Computed values

With r2SCAN meta-GGA, we obtain for B2 RhGd a nearest-neighbour Gd–Rh distance of 2.99 Å.

Calculations on CaCdOS [P63mc] with DFT (PBEsol) yield a harmonic mean of the directional hole effective masses of 0.498 m_0.

With HSE06 hybrid DFT, we obtain for the (1 1 0) face of orthorhombic barium zinc fluoride (BaZnF4) [Cmc21] (F termination above Zn, from the bulk band edges) an E_vac − E_CBM of 1.7 eV.

With DFT (PBEsol), we obtain for TaOsP [P-62m] a lowest zone-center optical phonon frequency (negative if imaginary) of 79.97 cm^-1.

Calculations on hexagonal NbKS2 [P63/mmc] with HSE06 with spin–orbit coupling yield a σaa/τ at zero doping and T = 900 K of 0.0041 ×10¹⁸ per Ω m s.

Calculations on rhombohedral Al7Au2Y3 [R-3m] with HSE06 hybrid DFT yield a calculated band gap of 0.0 eV.

With r2SCAN with spin–orbit coupling, we obtain for electrons in Sr2MgGe2O7 [P-421m] a thermopower S with 1e+18 carriers/cm³ at 300 K of -384 uV/K, a thermopower S with 1e+19 carriers/cm³ at 300 K of -195 uV/K and a thermopower S with 1e+20 carriers/cm³ at 300 K of -59 uV/K.

Calculations on a chemically disordered alloy of HfxSm1−xN (x = 0.733) [Fm-3m] with r2SCAN meta-GGA yield an enthalpy of formation of -1.8 eV per atom.